| crystal | space group | theory | small-sphere absorption in water over the 400–700 nm range [μm²/μm³] | small-sphere absorption in water over the 700–1350 nm range [μm²/μm³] |
|---|---|---|---|---|
| CaRh2Al9 | I41/amd, no. 141 | DFT-r2SCAN | 12 | 4.1 |
| Cr3Rh3Ir2 | Immm, no. 71 | DFT-r2SCAN | 8.4 | 2.8 |
| Cu2HgSnS4 | I-42m | DFT-r2SCAN | 9.6 | 3.5 |
| Rh2InGa | P4/mmm, no. 123 | DFT-r2SCAN | 17 | 6.7 |
| YMg2Si2 | I4/mmm, no. 139 | DFT-r2SCAN | 18 | 6.8 |
| Ag6GaSn | P4/mmm, no. 123 | DFT-r2SCAN | 23 | 1.5 |
| Sr2Zn3Ga4Sn | P-4m2, no. 115 | DFT-r2SCAN | 11 | 5.4 |
| La4Mg3Ni2 | P2/m, no. 10 | DFT-r2SCAN | 22 | 5.6 |
| Sc4RuTe | P21/m | DFT-r2SCAN | 15 | 6.3 |
| SrCa2Mg | P4/mmm, no. 123 | DFT-r2SCAN | 59 | 6.8 |
| Cu12GeSi3 | P4/mmm, no. 123 | DFT-r2SCAN | 27 | 2.5 |
| TaVIr2 | P4/mmm, no. 123 | DFT-r2SCAN | 8.1 | 5.1 |
| Ba2Pd3As | Pmm2, no. 25 | DFT-r2SCAN | 20 | 6.4 |
| ScZr2Cu | I4/mmm | DFT-r2SCAN | 17 | 4.3 |
| Mo6GeSi | Pm-3 | DFT-r2SCAN | 8.4 | 4.3 |
| Hf2MnRh | P4/mmm, no. 123 | DFT-r2SCAN | 11 | 4.8 |
| LuNbOs2 | P4/mmm | DFT-r2SCAN | 7.3 | 3.3 |
| Ba5Pd2Zn5 | C2/m, no. 12 | DFT-r2SCAN | 34 | 6.5 |
| La3CO2 | P-3m1, no. 164 | DFT-r2SCAN | 14 | 21 |
| HfNbMo2 | Fm-3m, no. 225 | DFT-r2SCAN | 14 | 3.8 |
| Sc4Co3Al16 | P4/mmm, no. 123 | DFT-r2SCAN | 12 | 4.4 |
| Ba2AgSn3 | Fmmm, no. 69 | DFT-r2SCAN | 14 | 4.7 |
| Cu5ZnAl2 | I4/mmm, no. 139 | DFT-r2SCAN | 20 | 2.2 |
| MoMn2 | Fd-3m, no. 227 | DFT-r2SCAN | 8.9 | 3.1 |